First-principles data

[r²SCAN+rVV10] potassium germanium bromide (Pna21): atomic volume = 32.1 Å3/atom